Calculated properties

formula; symmetry; case; functional; remark; result
Ga4Cu4Zr3; Immm; -; DFT-r2SCAN; -; "Zr 4d PDOS per atom integrated over occupied states 3.0; mean energy of the filled zirconium 4d states measured from the Fermi level -1.92 eV; Cu 3d PDOS per atom integrated over occupied states 9.7; mean energy of the filled copper 3d states measured from the Fermi level -3.30 eV; Ga 4s PDOS per atom integrated over occupied states 1.2; mean energy of the filled gallium 4s states measured from the Fermi level -6.83 eV"
TiCo2Ag2Se6; P-31m; -; DFT-HSE06; -; calculated smallest direct gap 1.098 eV
V2NbGe6; C222; -; DFT-r2SCAN; -; net spin moment 0.11 μB per atom
V2O9P2; Pnma; -; r²SCAN+U; -; "NV (300 K) 9.2e+20 per cm³; ΔE to next VB (same spin) 0.00 eV; splitting between the highest spin-up and highest spin-down valence states 1.16 eV"
PtPd6Mn; Fm-3m; -; DFT-r2SCAN; -; "Drude plasma frequency 5.70 eV; Fermi velocity vF (rms) 4.33 ×10⁵ m/s; ρλ 7.97 ×10⁻¹⁶ Ω m²; degree of transport spin polarisation -1 %"
Bi2Zr; Pnnm; -; r²SCAN+rVV10; -; "shear modulus μ 44.2 GPa; Young modulus 111 GPa; negative ratio of transverse to axial strain 0.26; mass density 10.5 g cm⁻³; bulk modulus of elasticity 77.8 GPa; elastic anisotropy index Aᵁ 0.16"
AlFeTb3S7; P6_3; at 300 K; DFT-r2SCAN; -; "κL ∥ a (within one 100 nm grain) 0.54 W/mK; intragrain lattice thermal conductivity along b for a grain size of 100 nm 0.54 W/mK; lattice thermal conductivity along the c axis within a single 100 nm grain 0.74 W/mK"
VPt2Au; P4/mmm; -; DFT-r2SCAN; -; "mean V Bader volume 9.1 Å³; mean Pt Bader volume 17.7 Å³; mean Au Bader volume 17.0 Å³"
sinoite (disilicon dinitride oxide); -; Al at the Si position neighboring antisite N on the O sublattice (Al(Si)–N(O)); DFT-HSE06; -; "association energy (Al(Si)[0] + N(O)[0] -> (Al(Si)–N(O))[0], positive if bound) 0.41 eV; association energy (Al(Si)[-] + N(O)[0] -> (Al(Si)–N(O))[-], positive if bound) -0.29 eV; association energy (Al(Si)[-] + N(O)[-] -> (Al(Si)–N(O))[2-], positive if bound) -1.70 eV"
Ni3Rh5Ir; P31m; on the lattice of Co5IrNi3; PET-OMat-S (machine-learned potential); without LO-TO splitting; highest phonon wavenumber at q = 0 (without LO–TO splitting) 345 cm⁻¹
GaIn4Hf2; P4/mbm; -; DFT-r2SCAN; -; "Hf 5d PDOS at EF (states/eV/Hf atom) 0.82; In 5s PDOS at EF (states/eV/In atom) 0.014; In 5p PDOS at EF (states/eV/In atom) 0.19; Ga 4s PDOS at EF (states/eV/Ga atom) 0.011; Ga 4p PDOS at EF (states/eV/Ga atom) 0.19"
FeCmO3; Pnma; -; DFT-HSE06; -; "calculated minimum direct energy gap 3.66 eV; calculated band gap in the presence of spin-orbit coupling 3.23 eV"